Fe2Ga (space group I4/mcm) / PBEsol+DMFT / largest lasting moment of a d shell in the paramagnet 1.900 μB / largest instantaneous moment of a d shell 2.403 μB / mass enhancement of the quasiparticles 4.353
Pb6HgTe7 (space group I4/mmm) / PBEsol / lowest optical phonon at the zone centre (negative if imaginary) -31.00 cm⁻¹
Ni5Rh2Cu2 (space group C2/m) / r2SCAN / energy of formation 0.04 eV per atom
AlGaS2I2 (space group Pc) / PET-OMat-S+D3(BJ) (machine-learned potential) / volume 28.8 Å³ per atom
Pd6Ga8Al (space group R-3), (0001) surface, 10.3 Å film / r2SCAN / work function 4.42 eV
BaCuMnTe3 (space group Cmcm) / r2SCAN+rVV10 / states at the Fermi level 0.49 per eV per atom
Ca2BiInO6 (space group P2_1/c) / r2SCAN / vibrational free energy (50 K) 57 meV/atom / vibrational free energy (100 K) 55 meV/atom / vibrational free energy (200 K) 44 meV/atom / vibrational free energy (298 K) 25 meV/atom / vibrational free energy (600 K) -70 meV/atom / vibrational free energy (1000 K) -254 meV/atom
NaAg(NO2)2 (space group Fdd2) / r2SCAN / strongest Raman line 111 cm-1 / strongest Raman line percent of area 26 / strongest Raman line efficiency 680 ×10⁻⁹ per cm per sr / total Raman efficiency 2600 ×10⁻⁹ per cm per sr / mean electronic permittivity 2.82